Computed values

When Ti5Te4 (space group I4/m) (at 300 K) is calculated with r²SCAN (remark: These force constants put the top of the spectrum at 262 cm⁻¹, where frozen waves give 276, so the fit is doubtful), the wavenumber below which vibrational modes carry 50% of the heat current is 42 cm^-1 and the wavenumber below which vibrational modes carry 90% of the heat current is 102 cm^-1.
We ran r²SCAN on AcPtAl4Si2 (space group P4/mmm, No. 123) and found that its bare plasma frequency ωpl is 4.09 eV, its root mean square (RMS) electron velocity on the Fermi surface is 6.70 ×10⁵ m/s, its ρ0λ product is 21.8 ×10⁻¹⁶ Ω m², its ħω_p,min is 2.33 eV, its largest intraband plasma frequency is 4.73 eV and its ρλ product along the best axis is 17.1 ×10⁻¹⁶ Ω m².
We ran r²SCAN+rVV10 with HSE06 band edges on 1L-h-BN in contact with 1T-TaSe2 and found that its φBn is 3.80 eV and its φBp is 1.82 eV.
When Sc5MgP6 (space group C2/m, No. 12) is calculated with r²SCAN, the unscreened Drude plasma energy is 2.94 eV, the lowest plasmon energy is 17.49 eV, the interband absorption edge is 0.37 eV, the total solar absorptance of an opaque surface is 60 %, the visible transmittance T_vis at a film thickness of 10 nm is 41 % and the width of the hyperbolic region is 0.00 eV.
We ran EAM (force field) on Ag5Pd3 (space group C2/m) and found that its polycrystalline transverse sound velocity is 1.821 km s⁻¹ and its Debye temperature from elastic constants is 241.9 K.
When GdTaSi (space group P4/nmm, No. 129) is calculated with r²SCAN, the magnetization is 1.42 T and the spin polarization of the density of states at the Fermi level is 36 %.
We ran HSE06 on Ti8NiCd3 (space group P4/mmm, No. 123) and found that its density of states within about 0.4 eV of the Fermi energy is 0.456 states/eV per atom.
We ran r²SCAN on Zr2VAlN (space group P4/mmm, No. 123) and found that its absorptive part of the interband relative permittivity at 3 eV is 18 and its absorptive part of the interband relative permittivity at 5 eV is 9.0.